DFT results

Task: estimate the MGGAC result for Sr2Pt4Ga3Al (space group No. 115) (uniaxial [001] strain of +2%).
Answer: density of states within about 0.2 eV of the Fermi energy 0.449 states/eV per atom

Task: estimate the DFT (PBEsol) result for ZrIr2In (space group No. 139).
Answer: density of states within about 0.2 eV of the Fermi energy 0.257 states/eV per atom, average band velocity magnitude at E_F 8.065 10⁵ m/s, G_H 95.04 GPa, Hill Young's modulus E_H 248.6 GPa, c11 298.5 GPa and c12 160.4 GPa

Q: What does BEEF-vdW give for Ag4AuSn (space group No. 5) (uniaxial [001] strain of -1.2%)?
A: The density of states within about 0.2 eV of the Fermi energy is 0.293 states/eV per atom, the elastic strain energy is 0.660 meV per atom and the uniaxial tensile stress (negative in compression) is -0.826 GPa.

Q: What does DFT-LDA give for BaCa2La (space group P4/mmm)?
A: The density of states within about 0.2 eV of the Fermi energy is 1.346 states/eV per atom and the average band velocity magnitude at E_F is 2.095 10⁵ m/s.

Task: estimate the MS-B86bl result for W5V2 (space group I4/mmm) (on the lattice of Nb5V2).
Answer: density of states within about 0.2 eV of the Fermi energy 0.586 states/eV per atom

Task: estimate the r2SCAN meta-GGA result for Ba2Al7Si (space group No. 115).
Answer: density of states within about 0.2 eV of the Fermi energy 0.197 states/eV per atom

Q: What does HISS give for Mn2Pd3Au3 (space group No. 47)?
A: The density of states within about 0.2 eV of the Fermi energy is 0.193 states/eV per atom, the DOS spin polarization near E_F is 36.39 % and the highest spin moment of any atom is 4.609 μ_B.

Task: estimate the DFT (PBEsol) result for SrTi2Pt2 (space group No. 139) (using the SrZr2Pt2 cell parameters).
Answer: density of states within about 0.2 eV of the Fermi energy 0.762 states/eV per atom, intraband plasma frequency ω_p (isotropic average) 3.144 eV, intraband plasma frequency ω_p (E ∥ ab) 3.470 eV, unscreened plasma frequency along c 2.359 eV, direction-averaged resistivity scaling figure of merit (ρ_0λ) 18.12 10⁻¹⁶ Ω m² and in-plane ρλ product 15.34 10⁻¹⁶ Ω m²

Q: What does rVV10 give for L21 MnCo2Ge (biaxially strained by -1% in the (111) plane)?
A: The density of states within about 0.2 eV of the Fermi energy is 0.313 states/eV per atom, the average band velocity magnitude at E_F is 5.111 10⁵ m/s, the DOS spin polarization near E_F is 98.97 % and the highest spin moment of any atom is 2.935 μ_B.
When unstrained MnCo2Ge (L21, Fm-3m) is measured, the ordered moment is 3.6 μB (for Mn).

Q: What does r²SCAN+rVV10 give for the GaSb (100) surface (space group No. 119) (film thickness 13.6 Å)?
A: The density of states within about 0.2 eV of the Fermi energy is 0.422 states/eV per atom.

Q: What does DFT-LDA give for Rb3N (space group No. 221)?
A: The density of states within about 0.2 eV of the Fermi energy is 1.342 states/eV per atom, the average band velocity magnitude at E_F is 1.891 10⁵ m/s, the G_H is 2.64 GPa, the Hill Young's modulus E_H is 7.33 GPa, the c11 is 13.55 GPa and the c12 is 9.60 GPa.

Q: What does r²SCAN+rVV10 give for Ca2NiAu3Ga4 (space group P-4m2) (+3.6% biaxial strain in the (100) plane, other dimensions held)?
A: The density of states within about 0.2 eV of the Fermi energy is 0.465 states/eV per atom and the mean in-plane stress σ_∥ (positive = tensile) is 6.369 GPa.

Task: estimate the DFT (PBEsol) result for PdNiIn3 (space group No. 156).
Answer: density of states within about 0.2 eV of the Fermi energy 0.313 states/eV per atom, G_H 50.01 GPa, Hill Young's modulus E_H 130.3 GPa, c11 167.6 GPa, c12 86.96 GPa and c13 66.78 GPa

Task: estimate the LAK result for BaMgAgGa (space group No. 160) (uniaxial [0001] strain of +3.6%).
Answer: density of states within about 0.2 eV of the Fermi energy 0.610 states/eV per atom and average band velocity magnitude at E_F 3.947 10⁵ m/s

Q: What does HSE06 hybrid DFT give for TaRuCo (space group No. 194) (uniaxial [0001] strain of -3%)?
A: The density of states within about 0.2 eV of the Fermi energy is 0.374 states/eV per atom, the elastic strain energy is 18.47 meV per atom and the uniaxial tensile stress (negative in compression) is -15.15 GPa.

Task: estimate the DFT (PBEsol) result for the LaPtPdGa2 (100) surface (space group No. 129) (film thickness 4.3 Å) (remark: doubtful).
Answer: density of states within about 0.2 eV of the Fermi energy 0.587 states/eV per atom

Task: estimate the rSCAN result for PbMgBiH (space group No. 129).
Answer: density of states within about 0.2 eV of the Fermi energy 0.067 states/eV per atom

Task: estimate the DFT (PBEsol) result for BaOsSbO6 (space group P312).
Answer: density of states within about 0.2 eV of the Fermi energy 0.381 states/eV per atom, DOS spin polarization near E_F 68.02 % and highest spin moment of any atom 1.818 μ_B

Q: What does DFT-LDA give for the MgSc4PdCu2 (11-20) surface (space group No. 166) (film thickness 7.0 Å)?
A: The density of states within about 0.2 eV of the Fermi energy is 1.107 states/eV per atom.

Q: What does r2SCAN meta-GGA give for SnPbGe4 (space group No. 44)?
A: The density of states within about 0.2 eV of the Fermi energy is 0.125 states/eV per atom.

Q: What does rMS-RPBEl give for AlNiF6 (space group No. 148) (using the CrNiF6 cell parameters)?
A: The density of states within about 0.2 eV of the Fermi energy is 0.636 states/eV per atom, the DOS spin polarization near E_F is 100 % and the highest spin moment of any atom is 0.971 μ_B.

Task: estimate the r²SCAN+SOC result for Zn2GaAl (space group No. 12).
Answer: density of states within about 0.2 eV of the Fermi energy 0.286 states/eV per atom and average band velocity magnitude at E_F 14.28 10⁵ m/s

Q: What does DFT-LDA give for NbMoS2Se2 (space group No. 160) (pressurized to 3 GPa)?
A: The density of states within about 0.2 eV of the Fermi energy is 0.483 states/eV per atom.

Task: estimate the HSE06 hybrid DFT result for SrAu4Sb2 (space group No. 166).
Answer: density of states within about 0.2 eV of the Fermi energy 0.168 states/eV per atom